Computed values

Ti5P3 (P63/mcm), V substituting for Ti (5-fold site), 1 in 20; PET-MAD-S 1.6 (machine-learned potential); substitution energy 0.77 eV
monoclinic Cu3Pd2 (C2/m), Ni_Pd, site fraction 1/12; AM05 (remark: doubtful: it includes the strain energy of another functional's geometry); substitution energy 0.47 eV
monoclinic AlIn5As6 (C2), Sn_Al, site fraction 1/4; mBEEF (remark: doubtful: it includes the strain energy of another functional's geometry); substitution energy 1.48 eV
orthorhombic IrTa (Pmma), Mn_Ir (site 1 of 2), site fraction 1/12; r²SCAN-L (remark: doubtful: it includes the strain energy of another functional's geometry); substitution energy 1.60 eV